Computed values

ordered Hf0.5Ti0.5S2 (P-3m1), 3/3 SL by rVV10 => volume 21.2 Å³/atom